r²SCAN predicts that niobium oxyphosphate (NbO(PO4)) in Pna21 (at 300 K) has a phonon frequency at which cumulative κ_lat reaches 90% of the total of 615 cm-1.
r²SCAN+U+rVV10 gives RbMnBr2Cl in R-3m a mean net atomic charge of Rb from Bader analysis of 0.88 e, a mean net atomic charge of Mn from Bader analysis of 1.38 e, a mean net atomic charge of Br from Bader analysis of -0.73 e and a mean net atomic charge of Cl from Bader analysis of -0.79 e.